Calculated properties

Crystal, Symmetry, Theory, Result
rock salt silicon carbide, #225, non-SCC DFTB (tight binding), unit cell volume 91.06 Å³; number of atoms in the cell 8; volume per atom 11.38 Å³
Co2NiAl4, R3m, SevenNet-l3i5 (machine-learned potential), unit cell volume (hexagonal axes) 277.8 Å³; number of formula units Z 3
PrAgAl₂, #166, r²SCAN, "unit cell volume (hexagonal axes, Z = 9) 745.6 Å³"
AlBN₂, #156, DFT-LDA, unit cell volume (4 atoms) 32.18 Å³